First-principles data

Compound & Space group & Case & Functional & Remark & Result \\
\hline
Y-Co-Ni-Pd compound Y$_6$Co$_4$NiPd & I4/mmm & uniaxial strain ε = -2.4% along [100] & DFT-HSE06 & - & electronic density of states near the Fermi level (within about 0.4 eV) 0.429 states/eV per atom; near-E$_F$ spin polarization 16.87 %; maximum local spin moment 1.586 Bohr magnetons; E$_{strained}$ − E$_{unstrained}$ 4.557 meV per atom; axial stress under uniaxial loading (tensile positive) -3.018 GPa \\
Zr5Ge3 & P63/mcm & - & optB88-vdW & - & electronic density of states near the Fermi level (within about 0.4 eV) 0.548 states/eV per atom \\
Ru2CuAl2Ga & I4/mmm & - & MVS & - & electronic density of states near the Fermi level (within about 0.4 eV) 0.403 states/eV per atom \\
CuTiGe (copper titanium germanide) & I4/mmm & aluminum on the germanium site, 1 out of 18 & SG4 & - & electronic density of states near the Fermi level (within about 0.4 eV) 0.462 states/eV per atom \\
WAs$_2$ (tungsten arsenide) & C2/m & bismuth on the arsenic site (8-fold site), 1 out of 24 & r2SCAN-L & - & electronic density of states near the Fermi level (within about 0.4 eV) 0.419 states/eV per atom \\
AgFe2SbTe4 & Aem2 & +2.4% biaxial strain in the (001) plane & mBEEF & - & electronic density of states near the Fermi level (within about 0.4 eV) 0.523 states/eV per atom; near-E$_F$ spin polarization -2.09 %; maximum local spin moment 3.019 Bohr magnetons \\
Zr2Sn & Pnma & - & r2SCAN+SOC & - & electronic density of states near the Fermi level (within about 0.4 eV) 0.806 states/eV per atom \\
Mg2YPd5 & I4/mmm & Zn substituting for Mg, 1 in 8 & r2SCAN+rVV10 & - & electronic density of states near the Fermi level (within about 0.4 eV) 0.314 states/eV per atom \\
SiSb$_2$Te$_4$ & R$\bar{3}$m & R$\bar{3}$m-type order, 20% pairs of dissimilar atoms & rev-vdW-DF2 & - & electronic density of states near the Fermi level (within about 0.4 eV) 0.363 states/eV per atom; energy measured from that of the R$\bar{3}$m ordering with an unlike-pair fraction of 40% 20.37 meV per atom \\
HfTa$_5$C$_6$ (hafnium tantalum carbide) & P4/mmm & boron on the carbon site (site 3 of 4), 1 out of 24 & DFT-HSE06 & - & electronic density of states near the Fermi level (within about 0.4 eV) 0.240 states/eV per atom \\
Ti6ZnBi & Pm-3 & Ge substituting for Bi, 1 in 4 & rev-vdW-DF2 & - & electronic density of states near the Fermi level (within about 0.4 eV) 1.370 states/eV per atom \\
Ti4Ni7Ge6 & Im-3m & - & TPSS & - & electronic density of states near the Fermi level (within about 0.4 eV) 0.892 states/eV per atom \\
BaAuZn2Si & I4mm & Al substituting for Zn, 1 in 10 & DFT-PBEsol & - & electronic density of states near the Fermi level (within about 0.4 eV) 0.388 states/eV per atom \\
MgLaNi$_2$P$_2$ (magnesium lanthanum nickel phosphide) & P$\bar{3}$m1 & - & DFT-PBEsol & - & electronic density of states near the Fermi level (within about 0.4 eV) 0.452 states/eV per atom \\
Ta5Si3N & P63/mcm & V substituting for Ta (17-fold site), 10% V & r2SCAN+SOC & - & electronic density of states near the Fermi level (within about 0.4 eV) 0.397 states/eV per atom \\
Y6Au4AlGa & Fmmm & - & r2SCAN+D3(BJ)-ATM & - & electronic density of states near the Fermi level (within about 0.4 eV) 0.523 states/eV per atom \\
Pt-Pd-Zn compound Pt$_5$Pd$_2$Zn & I4/mmm & gold on the platinum site (next to 8 Pt and 4 Zn), 1 out of 25 & optPBE-vdW & - & electronic density of states near the Fermi level (within about 0.4 eV) 1.072 states/eV per atom \\
UVC$_2$ (uranium vanadium carbide) & Pnma & neutral uranium vacancy, 32-site supercell & PBEsol+SOC & doubtful: the average over energy may be far from the value at the Fermi level itself, and can even change the other way & electronic density of states near the Fermi level (within about 0.4 eV) 1.012 states/eV per atom \\
LuCu$_6$Se$_8$ (lutetium copper selenide) & Fm$\bar{3}$m & - & r2SCAN-L & - & electronic density of states near the Fermi level (within about 0.4 eV) 0.337 states/eV per atom \\
La$_2$ZrRh$_4$Sb$_3$ (lanthanum zirconium rhodium antimonide) & P$\bar{4}$m2 & neutral antimony vacancy (4-fold site), 30-site supercell & DFT-PBEsol & - & electronic density of states near the Fermi level (within about 0.4 eV) 0.714 states/eV per atom \\
CsRu$_2$As$_2$ (cesium ruthenium arsenide) & I4/mmm & neutral ruthenium on the arsenic site, 25-site supercell & DFT-PBEsol & - & electronic density of states near the Fermi level (within about 0.4 eV) 0.683 states/eV per atom \\
AlB2-type TiB$_2$ & P6/mmm & bromine on the boron site, 1 out of 16 & DFT-r2SCAN & - & electronic density of states near the Fermi level (within about 0.4 eV) 0.357 states/eV per atom \\
HfTi$_4$S$_{10}$ (hafnium titanium sulfide) & P$\bar{3}$m1 & - & rev-vdW-DF2 & - & electronic density of states near the Fermi level (within about 0.4 eV) 0.226 states/eV per atom \\
Hf3Ti3Ni4Zn2 & I4mm & I4mm order with 44% unlike pairs & DFT-PBEsol & - & electronic density of states near the Fermi level (within about 0.4 eV) 1.107 states/eV per atom; energy measured from that of the I4/mmm ordering with an unlike-pair fraction of 100% -1.672 meV per atom \\
Zr-Ru-Al compound Zr$_5$Ru$_6$Al & Immm & - & DFT (LDA) & - & electronic density of states near the Fermi level (within about 0.4 eV) 0.310 states/eV per atom \\
Ti-Rh-Ni-Pd compound Ti$_2$Rh$_4$NiPd & Cmmm & - & BEEF-vdW & - & electronic density of states near the Fermi level (within about 0.4 eV) 0.923 states/eV per atom \\
Pd3NiGe4 & Pm & As substituting for Ge (next to 2 Ge, 2 Ni and 4 Pd), 1 in 16 & rev-vdW-DF2 & - & electronic density of states near the Fermi level (within about 0.4 eV) 0.326 states/eV per atom \\
SnGe$_4$ (tin germanide) & Cm & neutral germanium vacancy (site 8 of 8), 30-site supercell & DFT-PBEsol & - & electronic density of states near the Fermi level (within about 0.4 eV) 0.240 states/eV per atom \\
Hf-Ta-W compound HfTa$_5$W$_6$ & C2/m & - & MS-PBEl & - & electronic density of states near the Fermi level (within about 0.4 eV) 0.873 states/eV per atom \\
Ta-Nb-Mn compound Ta$_3$NbMn$_2$ & Fmm2 & - & DFT-HSE06 & doubtful: it relaxed to a cell whose proportions differ from the given one's by over 8% & electronic density of states near the Fermi level (within about 0.4 eV) 0.549 states/eV per atom; highest phonon frequency at q = 0 for the cell used in the calculation 364.3 cm^-1; E$_{mix}$ (ref. Nb$_2$Mn and Ta$_2$Mn, both I4/mcm) 240.8 meV per atom \\
Co5O8 & F-43m & - & DFT-PBEsol & - & electronic density of states near the Fermi level (within about 0.4 eV) 0.857 states/eV per atom; near-E$_F$ spin polarization -42.99 %; maximum local spin moment 2.433 Bohr magnetons \\
Ir-Al compound IrAl$_2$ & Fm$\bar{3}$m & - & DFT-HSE06 & - & electronic density of states near the Fermi level (within about 0.4 eV) 0.355 states/eV per atom \\